{"formula": "ScTiGe", "sg": "P4/nmm, no. 129", "xc": "r2SCAN meta-GGA", "average volume per atom [Å³/atom]": 18.6}
{"formula": "ordered MgTe₀.₂Se₀.₈", "sg": "P3m1, no. 156", "xc": "r2SCAN+rVV10", "energy above the ground-state hull [meV/atom]": 31, "cohesive energy E_c [eV per atom]": 3.59, "volumetric mass density [g/cm3]": 3.42, "formation enthalpy with spin-orbit coupling [eV per atom]": -1.351}
{"formula": "PbTi2O6", "sg": "C2/m", "xc": "r2SCAN meta-GGA", "ω_LO,max [cm^-1]": 809}
{"formula": "Li2CaGeO4", "sg": "I-42m", "xc": "AMSET without the carriers' screening of phonons (r2SCAN's bands fitted to HSE06's, with spin-orbit coupling)", "AMSET electron drift mobility at T = 600 K [cm²/(V s)]": 11, "n-type PF_max at 600 K calculated with AMSET [μW/(cm K²)]": 1.5, "n-type Seebeck coefficient S (10¹⁹ cm⁻³, 600 K, AMSET) [μV/K]": -260, "maximum figure of merit zT under electron doping at 600 K using an assumed lattice thermal conductivity": 0.08, "AMSET-calculated n-type mobility at 600 K along the axis with the second-highest mobility [cm²/(V s)]": 11, "Fröhlich scattering rate for electrons in the pristine material at 600 K [per ps]": 281.1}
{"formula": "NbAgIrCu", "sg": "Pmmm, no. 47", "xc": "DFT (PBEsol)", "computed bandgap energy [eV]": 0.00}
{"formula": "RbAuTe", "sg": "Pmma", "xc": "r2SCAN meta-GGA", "Fröhlich effective mass for holes [m_0]": 0.65, "m_e* (Fröhlich model) [m_0]": 0.56}
{"formula": "FeCo3", "sg": "P4/mmm", "xc": "r2SCAN meta-GGA", "plasma frequency [eV]": 7.04, "root mean square (RMS) electron velocity on the Fermi surface [×10⁵ m/s]": 5.77, "ρ·λ [×10⁻¹⁶ Ω m²]": 7.66, "minimum plasma frequency [eV]": 6.70, "maximum plasma frequency [eV]": 7.21, "electrical resistivity times electron mean free path (ρ·λ) for transport along the best axis [×10⁻¹⁶ Ω m²]": 6.88}
{"formula": "ordered Cd₀.₃₇₅Hg₀.₆₂₅S₀.₇₅Se₀.₂₅", "sg": "P3m1, no. 156", "xc": "DFT (PBEsol)", "softest optical mode frequency at q = 0 (negative if unstable) [cm^-1]": 14.30}
{"formula": "TlYCdCl₆", "sg": "P3̄1c, no. 163", "xc": "r2SCAN+rVV10", "remark": "has imaginary modes; without LO-TO splitting", "ω_max(Γ) [cm^-1]": 292}
{"formula": "melt-quenched amorphous In₁₄Ge₂₂Se₆S₅₈", "xc": "r2SCAN with HSE06's shift", "remark": "a learned potential made the glass", "refractive index n at λ = 1550 nm": 2.271}
{"formula": "Cu4O3", "sg": "I41/amd", "xc": "r2SCAN0", "remark": "in its own antiferromagnetic order", "magnetic moment [μ_B/atom]": 0.00}
{"formula": "C₁₈H₂₆CuN₄O₄", "sg": "P1̄, no. 2", "xc": "r2SCAN+rVV10", "Pugh's ductility index (B/G)": 2.26, "longitudinal sound velocity v_L [km/s]": 3.72, "v_t [km/s]": 1.96, "average sound velocity [km/s]": 2.20, "Debye characteristic temperature [K]": 319, "κ_min [W m⁻¹ K⁻¹]": 1.0}
{"formula": "ZrRu₅Ga₄", "sg": "P4/mmm, no. 123", "xc": "r2SCAN meta-GGA", "bulk modulus [GPa]": 214}
{"formula": "ScHf₆N₈", "sg": "Fm3̄m, no. 225", "case": "(111) surface plane, terminated by half a plane of Hf over 4 N", "xc": "r2SCAN meta-GGA", "specific surface energy [J/m2]": 2.70}
{"formula": "TaI2Cl3", "sg": "P-1", "case": "O on Cl's site, site 2i at 0.1 0.78 0.61", "xc": "r2SCAN+rVV10 with HSE06 band edges", "emission bandwidth at 300 K for electron capture by a center of charge 0 [eV]": 0.43}
{"formula": "HfNBr", "sg": "Pmmn, no. 59", "case": "at a temperature of 600 K", "xc": "r2SCAN+rVV10", "median velocity of phonons carrying heat along the worst-conducting direction [km/s]": 1.3, "median lifetime of heat-carrying phonons along the direction of lowest thermal conductivity [ps]": 26}
{"formula": "Nb4NiSi", "sg": "P4/mcc", "case": "(101) surface, no spin", "xc": "r2SCAN meta-GGA", "work function φ [eV]": 4.04}
{"formula": "Ir(HF2)3", "sg": "Im-3", "xc": "r2SCAN+rVV10", "ΔE_f [eV per atom]": -1.53}
{"formula": "BaRu₂AsP", "sg": "I4mm, no. 107", "xc": "DFT (PBEsol)", "remark": "without LO-TO splitting", "ω_max(Γ) [cm^-1]": 372}
{"formula": "Cd(XeF₂)(BF₄)₂", "sg": "P2₁/c, no. 14", "xc": "r2SCAN+rVV10", "energy above the ground-state hull [meV/atom]": 3, "cohesive energy E_c [eV per atom]": 4.11, "volumetric mass density [g/cm3]": 3.97, "formation enthalpy with spin-orbit coupling [eV per atom]": -2.483}
{"formula": "K₃PaV₂Se₆", "sg": "C2/m, no. 12", "xc": "r2SCAN+rVV10", "energy above the ground-state hull [meV/atom]": 0.0, "cohesive energy E_c [eV per atom]": 4.41, "volumetric mass density [g/cm3]": 5.03, "formation enthalpy with spin-orbit coupling [eV per atom]": -1.436}
{"formula": "ScInTe₃", "sg": "Cmc2₁, no. 36", "xc": "HSE06 + SOC", "Seebeck coefficient α at 600 K without doping [μV/K]": -13, "Seebeck coefficient α at 900 K without doping [μV/K]": -20}
{"formula": "BaRh₄Sb₁₂", "sg": "Im3̄, no. 204", "xc": "r2SCAN+rVV10", "interband part of Im ε(ω) at a photon energy of 3 eV": 23, "interband part of Im ε(ω) at a photon energy of 5 eV": 8.8}
{"formula": "NiPt3", "sg": "Pmm2", "xc": "r2SCAN meta-GGA", "magnetic moment [μ_B/atom]": 0.46}
{"formula": "CaAg₃Ni₄O₁₂", "sg": "Im3̄, no. 204", "xc": "r2SCAN+U", "bulk modulus [GPa]": 179}
{"formula": "Ca₂UMoO₆", "sg": "R3, no. 146", "xc": "r2SCAN+U shifted to the HSE06 gap", "computed absorption onset energy minus bandgap [eV]": 0.12, "direct absorption edge (α = 10 μm⁻¹) [eV]": 2.85, "direct optical absorption coefficient α at λ = 589 nm [per μm]": 0.00, "photovoltaic efficiency limit of a 0.5 μm film from direct optical transitions [%]": 8.4}
{"formula": "SnTa(PO₄)₃", "sg": "R3c, no. 161", "xc": "r2SCAN shifted to the HSE06 gap", "RI at 589 nm (polarization ⊥ c)": 1.68, "index of refraction along c at a wavelength of 589 nm": 1.67}
{"formula": "austinite CaZn(AsO₄)(OH)", "xc": "r2SCAN meta-GGA", "remark": "signs depend on the cell's orientation", "d14 coefficient for second-harmonic generation [pm/V]": -0.35}
{"formula": "Fr₂MnI₂Cl₄", "sg": "I4/mmm, no. 139", "case": "+0.5% biaxial strain parallel to (001)", "xc": "r2SCAN meta-GGA", "softest optical mode frequency at q = 0 (negative if unstable) [cm^-1]": 31.16}
{"formula": "1T-HfTe₂", "sg": "P3̄m1, no. 164", "xc": "r2SCAN+rVV10", "DOS(E_F) [per eV per atom]": 0.12}
{"formula": "CH₃EuO₇S", "sg": "P4₁, no. 76", "xc": "r2SCAN+rVV10", "magnetic moment on the europium atom [Bohr magnetons]": 5.98}
{"formula": "rock-salt ZrC", "case": "[111] axis strained uniaxially by -2%", "xc": "CHGNet 0.3.0 (machine-learned potential)", "softest optical mode frequency at q = 0 (negative if unstable) [cm^-1]": 190.9}